Computed values

MnInTiS$_{3}$ in Cmcm
functional: r2SCAN meta-GGA
Mn 3d contribution to N(E$_{F}$) in states per eV per Mn atom: 0.25
In 5s contribution to N(E$_{F}$) in states per eV per In atom: 0.055
In 5p contribution to N(E$_{F}$) in states per eV per In atom: 0.15
Ti 3d contribution to N(E$_{F}$) in states per eV per Ti atom: 1.29
S 3p contribution to N(E$_{F}$) in states per eV per S atom: 0.072